Calculated properties

Formula, Space group, Theory, Total magnetic moment [μB per formula unit]
Al2ZnO4 spinel, "Fd-3m, #227", r²SCANh, 0.00